Calculated properties

AlF3(10-14) (R-3c) grown on ZnSnAs2(110) (I-42d)
functional: r2SCAN+rVV10 with HSE06 band edges
barrier height for holes going from the film to the substrate: -7.22 eV
barrier height for electrons going from the substrate to the film: 2.88 eV

GaP(110) (F-43m) grown on GaAs(110) (F-43m)
functional: r2SCAN+rVV10 with HSE06 band edges
barrier height for holes going from the film to the substrate: -0.59 eV

Pnma SrGd2O4(100) on Pbcn MgTe2O5(010)
functional: r2SCAN+rVV10 with HSE06 band edges
remark: 4f levels left out
barrier height for holes going from the film to the substrate: -0.567 eV
barrier height for electrons going from the substrate to the film: 1.25 eV

V2O5(001) (P21/m) grown on CdS(10-10) (P63mc)
functional: r2SCAN+rVV10 with HSE06 band edges
barrier height for holes going from the film to the substrate: -2.12 eV
barrier height for electrons going from the substrate to the film: -1.47 eV